First-principles data

MACE-MPA-0 (machine-learned potential) run on MgSiN2 (P-6m2) finished: unit-cell volume = 41.58 Å³, number of formula units Z = 1
mBEEF run on orthorhombic Pt₂Al (Pnma) finished: unit cell volume (12 atoms) = 169.0 Å³